Simulation summary

Calculations on CrGeO4 (I41md) with r²SCAN+U, quasi-harmonic to first order, at constant pressure, with the electrons' part, if any yield a r2SCAN+U isobaric heat capacity at room temperature of 106.2 J/(mol K).
Calculations on VSmO4 (P21/c) with r²SCAN+U, quasi-harmonic to first order, at constant pressure, with the electrons' part, if any yield a r2SCAN+U isobaric heat capacity at room temperature of 112.2 J/(mol K).